Calculations on HoScHg in Pnma, No. 62 with DFT (PBEsol) yield a lowest plasma frequency of any direction of 1.36 eV, a highest plasma frequency of any direction of 1.48 eV, a root-mean-square Fermi velocity of 2.15 10⁵ m/s, a resistivity times mean free path of 56.7 10⁻¹⁶ Ω m², a resistivity times mean free path, along the best axis of 53.9 10⁻¹⁶ Ω m² and a resistivity times mean free path, along the worst axis of 59.3 10⁻¹⁶ Ω m².